K3Zn2F7 [I4/mmm], S on F's site, site 4e at 0 0 0.31, in the growth that favours it most by r2SCAN with HSE06 band edges (remark: further charges may be stable) -> formation energy with Fermi level in mid gap 2.49 eV
AlSr$_{3}$P$_{3}$ [No. 64], interstitial hydrogen atom, in the growth that favours it most by r2SCAN+rVV10 with HSE06 band edges -> formation energy with Fermi level in mid gap 0.85 eV
Sr$_{2}$NO$_{6}$H$_{3}$ [No. 189], barium replacing strontium, in equilibrium with the phases into which the crystal would decompose by r2SCAN with HSE06 band edges -> formation energy with Fermi level in mid gap 0.37 eV
RbCs$_{2}$Ge$_{2}$Br$_{7}$ [No. 12], gallium replacing germanium, in equilibrium with the phases into which the crystal would decompose by r2SCAN+rVV10 with HSE06 band edges -> formation energy with Fermi level in mid gap 0.80 eV
KAu(IO3)4 [C2], K vacancy, in equilibrium with the phases into which the crystal would decompose by r2SCAN with HSE06 band edges (remark: further charges may be stable) -> formation energy with Fermi level in mid gap 0.73 eV
SrP$_{2}$ [No. 14], strontium monovacancy, site 2a at 0 0 0, in the growth that favours it most by r2SCAN with HSE06 band edges (remark: further charges may be stable) -> formation energy with Fermi level in mid gap 1.24 eV
NaPO3NH3 [P63], O vacancy, in equilibrium with the phases into which the crystal would decompose by r2SCAN with HSE06 band edges (remark: further charges may be stable) -> formation energy with Fermi level in mid gap 1.49 eV
BaCl$_{2}$·H$_{2}$O [No. 62], potassium replacing barium, in the growth that favours it most by r2SCAN with HSE06 band edges (remark: further charges may be stable) -> formation energy with Fermi level in mid gap -0.37 eV
perovskite potassium magnesium trifluoride [No. 221], magnesium-on-potassium antisite defect, in the growth that favours it most by r2SCAN with HSE06 band edges -> formation energy with Fermi level in mid gap -0.05 eV
PdSe (palladium(II) selenide) [No. 135], chlorine replacing selenium, site 8g at 0.4 0.9 0.25, in the growth that favours it most by r2SCAN with HSE06 band edges (remark: further charges may be stable) -> formation energy with Fermi level in mid gap 0.36 eV
Sr$_{2}$MgMoO$_{6}$ (strontium magnesium molybdate) [No. 87], magnesium-on-molybdenum antisite defect, in the growth that favours it most by r2SCAN with HSE06 band edges (remark: further charges may be stable) -> formation energy with Fermi level in mid gap 4.50 eV
yavapaiite-type BaGeP$_{2}$O$_{8}$, barium monovacancy, in the growth that favours it most by r2SCAN with HSE06 band edges -> formation energy with Fermi level in mid gap 0.34 eV
AgYTe$_{2}$ [No. 113], tellurium self-interstitial, in the growth that favours it most by r2SCAN+rVV10 with HSE06 band edges -> formation energy with Fermi level in mid gap 1.47 eV
TiSn7O16 [Immm], N on O's site, site 8l at 0 0.19 0.12, in the growth that favours it most by r2SCAN with HSE06 band edges (remark: further charges may be stable) -> formation energy with Fermi level in mid gap 2.83 eV
GaInZn$_{3}$O$_{6}$ [No. 160], fluorine replacing oxygen, site 3a at 0 0 0.57, in the growth that favours it most by r2SCAN with HSE06 band edges -> formation energy with Fermi level in mid gap -0.96 eV
monoclinic bismuth titanate, oxygen self-interstitial, in the growth that favours it most by r2SCAN with HSE06 band edges (remark: further charges may be stable) -> formation energy with Fermi level in mid gap 1.82 eV
ordered W$_{0.5}$Mo$_{0.5}$Se$_{2}$ [No. 35], tungsten monovacancy, in the growth that favours it most by r2SCAN+rVV10 with HSE06 band edges -> formation energy with Fermi level in mid gap 3.26 eV
Sn$_{2}$CdBeAs$_{4}$ [No. 82], nickel replacing tin, site 2d at 0 0.5 0.75, in the growth that favours it most by r2SCAN+rVV10 with HSE06 band edges -> formation energy with Fermi level in mid gap 1.68 eV
ordered Ga$_{1.5}$Al$_{0.5}$O$_{3}$ [No. 148], magnesium replacing aluminum, in the growth that favours it most by r2SCAN with HSE06 band edges -> formation energy with Fermi level in mid gap 0.72 eV
AlCdAsSe [No. 160], silicon replacing aluminum, in the growth that favours it most by r2SCAN+rVV10 with HSE06 band edges -> formation energy with Fermi level in mid gap 0.41 eV
AlZnSbTe [No. 160], antimony-on-tellurium antisite defect, in the growth that favours it most by r2SCAN+rVV10 with HSE06 band edges -> formation energy with Fermi level in mid gap -0.25 eV
Li3BN2 [P21/c], Be on B's site, in the growth that favours it most by r2SCAN with HSE06 band edges -> formation energy with Fermi level in mid gap 1.06 eV
CdCsP$_{3}$O$_{9}$ [No. 62], indium replacing cadmium, in the growth that favours it most by r2SCAN with HSE06 band edges -> formation energy with Fermi level in mid gap -0.20 eV
Os$_{2}$Mg$_{4}$LiH$_{13}$ [No. 194], lithium self-interstitial, in equilibrium with the phases into which the crystal would decompose by r2SCAN with HSE06 band edges (remark: further charges may be stable) -> formation energy with Fermi level in mid gap -0.43 eV
WSb$_{2}$O$_{6}$ [No. 2], oxygen monovacancy, site 2i at 0.31 0.12 0.44, in the growth that favours it most by r2SCAN with HSE06 band edges (remark: further charges may be stable) -> formation energy with Fermi level in mid gap -0.14 eV
kermesite (antimony oxysulfide), tin replacing antimony, site 2i at 0.33 0.85 0.59, in the growth that favours it most by r2SCAN+rVV10 with HSE06 band edges (remark: further charges may be stable) -> formation energy with Fermi level in mid gap 0.99 eV
NbAg$_{3}$Se$_{2}$S$_{2}$ [No. 35], fluorine replacing sulfur, in the growth that favours it most by r2SCAN+rVV10 with HSE06 band edges -> formation energy with Fermi level in mid gap 2.32 eV
ordered Ga$_{0.125}$Al$_{0.875}$N [No. 8], nitrogen-on-aluminum antisite defect, site 4b at 0.25 0.25 0.5, in the growth that favours it most by r2SCAN with HSE06 band edges (remark: further charges may be stable) -> formation energy with Fermi level in mid gap 9.22 eV
BiAgCa$_{2}$S$_{4}$ [No. 42], silver-on-calcium antisite defect, in the growth that favours it most by r2SCAN with HSE06 band edges (remark: further charges may be stable) -> formation energy with Fermi level in mid gap 0.02 eV
CsMgH3 [R-3m], Sr on Cs's site, site 6c at 0 0 0.21, in equilibrium with the phases into which the crystal would decompose by r2SCAN with HSE06 band edges (remark: further charges may be stable) -> formation energy with Fermi level in mid gap -0.16 eV
Cs5Nb2S4Cl9 [Immm], S vacancy, in the growth that favours it most by r2SCAN+rVV10 with HSE06 band edges -> formation energy with Fermi level in mid gap 0.19 eV
CaTi2O4-type magnesium aluminum oxide, interstitial hydrogen atom, in the growth that favours it most by r2SCAN with HSE06 band edges (remark: further charges may be stable) -> formation energy with Fermi level in mid gap 1.87 eV